DFT results

r²SCAN+rVV10 run on ScAgCd [I4mm, tetragonal] finished: ωp (E ∥ a) = 3.14 eV, b-axis plasma frequency = 3.14 eV, unscreened plasma frequency along c = 2.27 eV, largest principal value of the plasma frequency tensor = 3.14 eV